r2SCAN gives BaIn(BO$_{3}$)F$_{2}$ (P6$_{3}$/m, hexagonal) a root-mean-square displacement of Ba along one axis at 0 K of 0.040 angstrom, a root-mean-square displacement of In along one axis at 0 K of 0.037 angstrom, a root-mean-square displacement of B along one axis at 0 K of 0.055 angstrom, a root-mean-square displacement of O along one axis at 0 K of 0.060 angstrom and a root-mean-square displacement of F along one axis at 0 K of 0.071 angstrom.
r²SCAN+rVV10 gives RbPuSnSe$_{3}$ (rubidium plutonium tin selenide) (P2$_{1}$/m, monoclinic) a rubidium 4p occupation number per atom of 6.0, a VBM-referenced center of mass of the occupied Rb 4p partial DOS of -11.72 eV, a plutonium 6d occupation number per atom of 2.0, a plutonium 5f occupation number per atom of 5.3, a VBM-referenced center of mass of the occupied Pu 5f partial DOS of -0.81 eV and a tin 5s occupation number per atom of 1.6.
r²SCAN+SOC gives CdZnSe$_{2}$ (cadmium zinc selenide) (R3m, rhombohedral) an intrinsic a-axis thermopower at 600 K of -634 uV/K, an intrinsic a-axis thermopower at 900 K of -428 uV/K, a thermoelectric power of the undoped crystal parallel to the c axis at 600 K of -858 uV/K and a thermoelectric power of the undoped crystal parallel to the c axis at 900 K of -570 uV/K.
HSE12s+SOC gives the (110) surface of Y4NbN5 (I4) (10.6 Å film) a mean density of states in a window of roughly ±0.2 eV centred on E$_{F}$ of 0.315 states/eV per atom.
r²SCAN+rVV10 predicts that Pr$_{3}$Au$_{3}$Sb$_{4}$ (praseodymium gold antimonide) (I$\bar{4}$3d, cubic) (temperature: 600 K) has a κ$_{ph}$ of 0.92 W/(m·K), an isotope-pure lattice thermal conductivity (LTC) of 0.94 W/(m·K), a κ$_{lat}$ (grain size 100 nm) of 0.71 W/(m·K), a thermal diffusivity of the lattice of 0.57 mm²/s, a volumetric heat capacity at constant volume of 1.61 MJ/(m³ K) and a mode-heat-capacity-weighted average anharmonic linewidth as a percentage of frequency of 3.1.
r²SCAN with HSE06 band edges predicts that Dy on Ag's site in AgZn3InS5 (P1) (site 1a at 0.5 0.52 0.6, in the growth that favours it most) has a defect formation energy ΔH$_{D}$,q (q = +2, E$_{F}$ = E$_{V}$) of -0.81 eV and a defect formation energy ΔH$_{D}$,q (q = 0, E$_{F}$ = E$_{V}$) of 3.12 eV.
r²SCAN+rVV10 gives P-62m CaAgP(10-10) on R3m MoS2(0001) a separation work of 0.71 J m⁻², a shortest interfacial contact distance of 2.84 angstrom and a potential step due to the interface dipole of -1.37 eV.
r²SCAN+rVV10 predicts that PbMo$_{2}$O$_{5}$(SeO$_{3}$)$_{2}$ (P$\bar{1}$, triclinic) has a stiffness matrix element C$_{45}$ of 4.8 GPa, a stiffness matrix element C$_{46}$ of -1.4 GPa and a stiffness matrix element C$_{56}$ of 2.0 GPa.
PET-OMAD-S (machine-learned potential) predicts that L12 TaRh$_{3}$ (Pm$\bar{3}$m, cubic) (-1.2% axial strain in the [110] direction) has a lowest optical phonon frequency at Γ (imaginary shown as negative) of 132.4 cm⁻¹.
r2SCAN gives Na4UO5 (I4/m) a hole Fröhlich parameter α$_{h}$ of 6.08 and a mean longitudinal optical phonon energy of 58 meV.
r²SCAN+rVV10 gives glassy (ZnO)$_{0.547}$(SiO$_{2}$)$_{0.335}$(In$_{2}$O$_{3}$)$_{0.117}$ (remark: a learned potential made the glass) a density ρ of 4.85 g/cm^3.
r2SCAN gives AlTaO4 (Pbcn) (at 600 K) a κ$_{L}$,a of 6.5 W/(m·K), a b-axis lattice thermal conductivity of 3.5 W/(m·K) and a phonon thermal conductivity parallel to c of 6.1 W/(m·K).